DFT results

- simple cubic P: rVV10 bulk modulus 102 GPa [experiment: bulk modulus 70.7 GPa (6-coordinate, high-pressure phase)]
- BiCoZr3 (space group P2_1/m, No. 11): r2SCAN meta-GGA bulk modulus 102 GPa
- In3HgZn2P3S3 (space group Cm, No. 8): PET-MAD-S 1.6+D3(BJ) (machine-learned potential) bulk modulus 66 GPa
- Mo2InLiO8 (space group C2/c, No. 15): r2SCAN meta-GGA bulk modulus 122 GPa
- IrRhFe6 (space group P4/mmm, No. 123): r2SCAN meta-GGA bulk modulus 212 GPa
- Heusler Ru2TiSi: DFT (PBEsol) bulk modulus 268 GPa
- CdAlAsO (space group Pca21): DFT (PBEsol) bulk modulus 77 GPa
- Al8Cu (space group I4/mmm, No. 139): HSE06 hybrid DFT bulk modulus 88 GPa